Computed values

r²SCAN+rVV10 gives a Rb$_{3}$AuO(110)/AlN(11$\bar{2}$0) stack a W$_{sep}$ of 0.293 J/m2, a shortest interatomic distance across the interface of 3.24 angstrom and an interface dipole potential of -0.989 eV.
r2SCAN predicts that CoNiP (F$\bar{4}$3m) has a compression modulus of 201 GPa.
r²SCAN+rVV10 predicts that BiSb$_{2}$Y$_{3}$ (P$\bar{3}$m1) has a density of states at the Fermi level with spin-orbit coupling of 0.13 per eV per atom.
r2SCAN gives B$_{4}$Fe$_{5}$Zr$_{2}$ (Fmmm) a saturation magnetization of 0.40 T and a spin polarization P at the Fermi energy of 3 %.
r2SCAN gives Au$_{8}$Ga$_{2}$Mn (C2/m) a DOS at E$_{F}$ of 0.26 per eV per atom.
r2SCAN gives As$_{4}$Ca$_{3}$Cu$_{2}$Mg$_{2}$ (P$\bar{3}$m1) a m$_{n}$* parallel to the (001) plane of 0.36 m_e and an electron effective mass along the c axis of 2.6 m_e.
r²SCAN+rVV10 gives AlLa$_{3}$Se$_{7}$V (P6$_{3}$) (at 300 K) a lattice thermal conductivity of 1.4 W/(m·K), an isotopically pure κ$_{ph}$ of 1.4 W/(m·K), a lattice thermal conductivity at a grain size of 100 nm of 1.0 W/(m·K), a thermal diffusivity of the lattice of 0.90 mm²/s, an isochoric volumetric heat capacity of 1.54 MJ/(m³ K) and a heat-capacity-weighted relative anharmonic linewidth (% of phonon frequency) of 1.3.
r2SCAN predicts that MgScSe$_{2}$ (R$\bar{3}$m) has an electric field gradient asymmetry η at the selenium nucleus of 0.00.
r2SCAN gives AgTaO3 (R3c) an average partial charge on silver by Bader partitioning of 0.71 e, an average partial charge on tantalum by Bader partitioning of 3.06 e and an average partial charge on oxygen by Bader partitioning of -1.26 e.
r²SCAN+U+rVV10 predicts that Br$_{6}$MnNa$_{2}$Sr (R3) has a saturation magnetization of 0.20 T.
Experiment gives TaCl3 (phase not stated) a formation enthalpy of -130.5 kcal/mol (298 K). revTPSS predicts that TaCl$_{3}$ (tantalum trichloride) (C2/m) has an E$_{form}$ of -1.2 eV per atom.
r2SCAN gives CoFe$_{2}$Sn$_{3}$ (Cmmm) an iron 3d occupation number per atom of 6.8, a DOS-weighted average of E − E$_{F}$ over occupied Fe 3d states of -3.01 eV, a cobalt 3d occupation number per atom of 7.9, a DOS-weighted average of E − E$_{F}$ over occupied Co 3d states of -2.71 eV, a tin 5s occupation number per atom of 1.5 and a DOS-weighted average of E − E$_{F}$ over occupied Sn 5s states of -8.02 eV.